r²SCAN gives CrSmB4 in No. 55 a largest spin moment within a sphere without 4f moments of 1.77 μB and a best other order less best altermagnet of -225 meV per magnetic atom.
r²SCAN+rVV10 predicts that Pa3BiS8 in No. 166 has a theoretical band gap of 0.00 eV.